First-principles data

Formula  Space group  Theory  Result
AlB2-type ZrB2  P6/mmm  r²SCAN  unit-cell volume (Z = 1) 30.85 Å³
WMo3S8  Imm2  MACE-MPA-0+D3(BJ) (machine-learned potential)  unit-cell volume 428.7 Å³; number of atoms in the cell 24
α-Zr  P63/mmc  GGA-PBEsol  unit-cell volume (2 atoms) 44.97 Å³
TaNb₂MoAs₄  P1, #1  r²SCAN+SOC  unit-cell volume 137.1 Å³; number of atoms in the cell 8